Computed values

DFT (r2SCAN) run on CoNiPd2 (space group P4/mmm) finished: plasma energy = 6.47 eV, square root of the mean-square Fermi velocity = 4.68 ×10⁵ m/s, ρλ = 7.06 ×10⁻¹⁶ Ω m², min. plasma freq. = 6.20 eV, largest principal value of ω_p = 6.99 eV, resistivity × MFP along the best axis = 5.77 ×10⁻¹⁶ Ω m²
DFT (r2SCAN) run on Sn2Sr (space group R-3m, rhombohedral) finished: L* (CIELAB colour) = 77, a* = -2, b* value = -3, chroma (C*_ab) = 4
HISS run on C49 titanium disilicide (space group Cmcm, orthorhombic), (100) plane strained biaxially by -2% finished: N(E) within ~0.2 eV of E_F = 0.184 states/eV per atom, energy difference ΔE with respect to the unstrained lattice = 11.25 meV/atom, ⟨σ_∥⟩ (tension positive) = -6.715 GPa
DFT (r2SCAN) run on Ge3NiSc4 (space group Pmm2, orthorhombic) finished: average net Bader charge per Sc atom = 1.50 e, average net Bader charge per Ni atom = -1.51 e, average net Bader charge per Ge atom = -1.50 e